Ag2GeS3 (Cmc21); strained cells' levels (r2SCAN, without spin-orbit coupling); DP constant for holes: 3.2 eV
NaInSb2 (P-421m), temperature: 600, bands: hse06, carriers: holes, doping: 19; strained cells' levels (r2SCAN, without spin-orbit coupling); DP constant for holes: 0.4 eV
LiZr3Co3SnBi2 (P3m1), temperature: 900, bands: hse06, carriers: holes, doping: 19; strained cells' levels (r2SCAN, without spin-orbit coupling); DP constant for holes: 1.9 eV
AgAlGeSe4 (I-4); strained cells' levels (r2SCAN, without spin-orbit coupling); DP constant for holes: 1.2 eV